At the SCAN level, half-Heusler ScAuSn in No. 216 shows a volume of the unit cell (Z = 4) of 264.4 Å³.
At the N12 level, AuTaO3 in No. 167 shows a volume of the unit cell (hexagonal axes, Z = 6) of 359.1 Å³.
At the DFT-r2SCAN level, In5C3 in No. 2 shows a volume of the unit cell (Z = 8) of 1341 Å³.
According to DFT-r2SCAN, Cu2IrO6 in No. 58 has a volume of the unit cell of 187.6 Å³, a number of formula units Z of 2 and a volume per atom of 10.42 Å³.
At the DFT-r2SCAN level, Sr3AgO4 in No. 123 shows a volume of the unit cell (Z = 1) of 129.0 Å³.
At the DFT-r2SCAN level, La3Pd2Ga3 in P-62m shows a volume of the unit cell of 191.2 Å³ and a number of formula units Z of 1.
According to r2SCAN+U, GaV3O8 in No. 8 has a volume of the unit cell of 273.1 Å³ and a number of atoms in the cell of 24.
According to DFT-r2SCAN, dibarium nitride in No. 166 has a volume of the unit cell (hexagonal axes) of 319.2 Å³ and a number of formula units Z of 3.
At the SevenNet-0 (machine-learned potential) level, PdNi3Si2 in P-3m1 shows a volume of the unit cell of 71.10 Å³, a number of formula units Z of 1 and a volume per atom of 11.85 Å³.
According to PET-MAD-S 1.6 (machine-learned potential), HgZnGaAs2 in No. 10 has a volume of the unit cell (Z = 1) of 105.5 Å³ and a volume per atom of 21.11 Å³.
According to r2SCAN+rVV10, WCu2Ni in P4/mmm has a volume of the unit cell of 49.63 Å³ and a number of atoms in the cell of 4.
According to DFT-HSE06, Y2Mn3NiSi4 in No. 115 (remark: doubtful) has a volume of the unit cell of 169.2 Å³ and a number of formula units Z of 1.
At the DFT-r2SCAN level, AgGaSeTe in No. 123 shows a volume of the unit cell (Z = 1) of 90.89 Å³.
According to DFT-r2SCAN, HgCu4 in No. 87 has a volume of the unit cell (10 atoms) of 133.1 Å³ and a volume per atom of 13.31 Å³.
At the r2SCAN0 level, BaMgH3F in No. 62 shows a volume of the unit cell (Z = 4) of 381.4 Å³.
At the MACE-MPA-0 (machine-learned potential) level, BaHfTe3 in No. 167 shows a volume of the unit cell (hexagonal axes, 30 atoms) of 1049 Å³ and a volume per atom of 34.96 Å³.
According to DFT-PBEsol, Ba2BiFeS5 in Pnma has a volume of the unit cell (36 atoms) of 904.3 Å³.
At the DFT-r2SCAN level, Co3Ge3Si4 in No. 229 shows a volume of the unit cell of 526.0 Å³, a number of atoms in the cell of 40 and a volume per atom of 13.15 Å³.
At the SevenNet-0 (machine-learned potential) level, NbV3O8 in No. 12 shows a volume of the unit cell (Z = 2) of 317.9 Å³ and a volume per atom of 13.24 Å³.
At the r2SCAN+SOC level, PbWF6 in No. 149 shows a volume of the unit cell of 137.2 Å³ and a number of formula units Z of 1.
According to r2SCAN+rVV10, Co2Te3 in P-31c has a volume of the unit cell (Z = 4) of 414.8 Å³ and a volume per atom of 20.74 Å³.
According to DFT-r2SCAN, AgNiAsO4 in R-3 has a volume of the unit cell (hexagonal axes) of 564.5 Å³, a number of formula units Z of 6 and a volume per atom of 13.44 Å³.
According to DFT-PBEsol, TiGa in No. 141 has a volume of the unit cell of 255.9 Å³, a number of atoms in the cell of 16 and a volume per atom of 15.99 Å³.
According to r2SCAN+rVV10, difluorochloronium tetrafluoroborate in No. 14 has a volume of the unit cell of 412.5 Å³ and a number of formula units Z of 4.
According to r2SCAN+D4, silver hexathiohypodiphosphate in No. 12 has a volume of the unit cell (24 atoms) of 496.6 Å³.
At the DFT-r2SCAN level, AgAu3Sc4O8 in No. 10 shows a volume of the unit cell (Z = 1) of 220.6 Å³.
At the r2SCAN+rVV10 level, cryolite (sodium hexafluoroaluminate) shows a volume of the unit cell of 225.0 Å³ and a number of formula units Z of 2.
According to DFT-HSE06, SrInN in No. 129 has a volume of the unit cell of 124.9 Å³ and a number of formula units Z of 2.
At the DFT (LDA) level, ZrTiC in R3m shows a volume of the unit cell (hexagonal axes) of 130.0 Å³ and a number of atoms in the cell of 9.
At the SevenNet-l3i5 (machine-learned potential) level, NiVO4 in C2/m shows a volume of the unit cell (Z = 4) of 280.3 Å³.
According to DFT-r2SCAN, melilite-type strontium magnesium disilicate has a volume of the unit cell (24 atoms) of 331.0 Å³.
At the DFT-r2SCAN level, V4MoSn in No. 65 shows a volume of the unit cell (Z = 2) of 179.2 Å³ and a volume per atom of 14.93 Å³.